First-principles data

| compound | space group | method | result | expt. |
|---|---|---|---|---|
| ordered Hf0.5Ti0.5O2 | I41/a | r2SCAN shifted to the HSE06 gap | ordinary index no at 589 nm (E ⊥ c) 2.31; c-axis refractive index at 589 nm 2.14 | Hf0.5Ti0.5O2 (orthorhombic, Pbcn): refractive index = 2.08 (film, at 550 nm, as deposited, XPS Hf:Ti 0.48:0.52), refractive index = 2.2 (film, at 550 nm, annealed, XPS Hf:Ti 0.38:0.62) |
| MgFeTiO4 | P41 | r2SCAN+U shifted to the HSE06 gap | ordinary index no at 589 nm (E ⊥ c) 2.20; c-axis refractive index at 589 nm 2.21 | - |
| LiTlHgF6 | P-31c | r2SCAN shifted to the HSE06 gap | ordinary index no at 589 nm (E ⊥ c) 1.68; c-axis refractive index at 589 nm 1.65 | - |
| Na2AgAlAs2 | Ibam | r2SCAN shifted to the HSE06 gap | refractive index along the a axis at 589 nm 3.67; refractive index for 589 nm light polarised parallel to the b-axis 3.32; c-axis refractive index at 589 nm 3.91 | - |
| Zn2Mn(AsO4)2 | P-1 | r2SCAN+U shifted to the HSE06 gap | n(589 nm) at 21° from c 1.81; principal refractive index at 589 nm (20° from b) 1.85; refractive index for 589 nm light polarised at an angle of 50° to the a-axis 1.86 | - |
| GaCrO3 | C2/c | r2SCAN+U shifted to the HSE06 gap | refractive index n at 589 nm for polarisation normal to (100) 1.97; refractive index for 589 nm light polarised parallel to the b-axis 2.03; c-axis refractive index at 589 nm 2.04 | - |
| WICl3 | C2/c | r2SCAN+U+rVV10 shifted to the HSE06 gap | refractive index for 589 nm light polarised parallel to the b-axis 2.10; refractive index for 589 nm light polarised at an angle of 42° to the a-axis 2.22; n(589 nm) at 39° from c 2.52 | - |
| Na2Pd(SeO4)2 | P-1 | r2SCAN shifted to the HSE06 gap | n(589 nm) at 21° from c 1.65; refractive index for 589 nm light polarised at an angle of 22° to the a-axis 1.80; principal refractive index at 589 nm (50° from b) 1.80 | - |
| FrLiNd2O4 | Cmcm | r2SCAN shifted to the HSE06 gap | refractive index along the a axis at 589 nm 2.01; refractive index for 589 nm light polarised parallel to the b-axis 1.97; c-axis refractive index at 589 nm 2.00 | - |
| Y4Zr3O12 | P-1 | r2SCAN shifted to the HSE06 gap | principal refractive index at 589 nm (51° from b) 2.00; refractive index for 589 nm light polarised at an angle of 37° to the a-axis 2.03; principal refractive index at 589 nm (39° from b) 2.04 | - |
| Sr5Sb3F | I4/mcm | r2SCAN+rVV10 shifted to the HSE06 gap | ordinary index no at 589 nm (E ⊥ c) 3.58; c-axis refractive index at 589 nm 3.51 | - |
| K2PdTeSe | Imm2 | r2SCAN+rVV10 shifted to the HSE06 gap | refractive index along the a axis at 589 nm 3.88; refractive index for 589 nm light polarised parallel to the b-axis 2.15; c-axis refractive index at 589 nm 3.13 | - |
| K2CuPdF6 | I4/mmm | r2SCAN shifted to the HSE06 gap | ordinary index no at 589 nm (E ⊥ c) 1.88; c-axis refractive index at 589 nm 1.81 | - |
| CrN2 | P-6m2 | r2SCAN shifted to the HSE06 gap | ordinary index no at 589 nm (E ⊥ c) 4.98; c-axis refractive index at 589 nm 5.76 | - |
| Ga5P3Se3 | Pmm2 | r2SCAN shifted to the HSE06 gap | refractive index along the a axis at 589 nm 3.04; refractive index for 589 nm light polarised parallel to the b-axis 3.07; c-axis refractive index at 589 nm 3.08 | - |
| C10H16CdN2O4S4 | P-1 | r2SCAN+rVV10 shifted to the HSE06 gap | n(589 nm) at 21° from c 1.66; principal refractive index at 589 nm (53° from b) 1.69; n (λ = 589 nm, E nearly ⊥ bc) 1.93 | - |
| PtTiS4 | P2/m | r2SCAN+rVV10 shifted to the HSE06 gap | refractive index for 589 nm light polarised parallel to the b-axis 2.49; n(589 nm) at 42° from c 3.58; refractive index for 589 nm light polarised at an angle of 41° to the a-axis 3.75 | - |
| RaLaFeO4 | I4mm | r2SCAN+U shifted to the HSE06 gap | ordinary index no at 589 nm (E ⊥ c) 2.16; c-axis refractive index at 589 nm 2.19 | - |
| InSb2O4Br | P4/mmm | r2SCAN shifted to the HSE06 gap | ordinary index no at 589 nm (E ⊥ c) 2.55; c-axis refractive index at 589 nm 2.45 | - |
| KGaCr2O8 | C2/m | r2SCAN shifted to the HSE06 gap | n (λ = 589 nm, E nearly ⊥ bc) 2.04; refractive index for 589 nm light polarised parallel to the b-axis 2.09; n(589 nm) at 9° from c 2.09 | - |
| NaSrPS4 | P21/m | r2SCAN+rVV10 shifted to the HSE06 gap | n(589 nm) at 44° from c 2.12; refractive index for 589 nm light polarised parallel to the b-axis 2.14; refractive index for 589 nm light polarised at an angle of 29° to the a-axis 2.17 | - |
| NaNiP3O9 | R3 | r2SCAN+U shifted to the HSE06 gap | ordinary index no at 589 nm (E ⊥ c) 1.56; c-axis refractive index at 589 nm 1.53 | - |
| RbAuSe2S | C2/c | r2SCAN+rVV10 shifted to the HSE06 gap | refractive index for 589 nm light polarised parallel to the b-axis 2.67; n(589 nm) at 26° from c 2.67; refractive index for 589 nm light polarised at an angle of 43° to the a-axis 3.40 | - |
| AuAlS2 | P63/mmc | r2SCAN shifted to the HSE06 gap | ordinary index no at 589 nm (E ⊥ c) 2.71; c-axis refractive index at 589 nm 2.98 | - |